{"formula": "tetragonal Mo₂B", "sg": "I4/mcm", "xc": "LDA", "unit cell volume (Z = 4) [Å³]": 141.5}
{"formula": "Na₂F₃", "sg": "R-3c", "xc": "PBEsol", "unit cell volume (hexagonal axes) [Å³]": 423.8, "number of formula units Z": 6, "volume per atom [Å³]": 14.13}
{"formula": "MgZrH₄", "sg": "R3m", "xc": "r2SCAN", "unit cell volume (hexagonal axes) [Å³]": 480.6, "number of formula units Z": 9}
{"formula": "CaCo₂P₂", "sg": "P-3m1", "xc": "r2SCAN", "unit cell volume [Å³]": 77.85, "number of formula units Z": 1, "volume per atom [Å³]": 15.57}
{"formula": "In₃GaP₄", "sg": "Pmm2", "xc": "SOGGA", "unit cell volume [Å³]": 189.7, "number of formula units Z": 1}
{"formula": "Ca₃CoGa₃", "sg": "C2/m", "xc": "r2SCAN", "unit cell volume [Å³]": 648.2, "number of atoms in the cell": 28, "volume per atom [Å³]": 23.15}
{"formula": "SiSn", "sg": "Fm-3m", "xc": "r2SCAN", "unit cell volume [Å³]": 177.4, "number of atoms in the cell": 8, "volume per atom [Å³]": 22.18}
{"formula": "PtNiGe₂", "sg": "Pmn2₁", "xc": "r2SCAN", "unit cell volume [Å³]": 119.9, "number of formula units Z": 2, "volume per atom [Å³]": 14.98}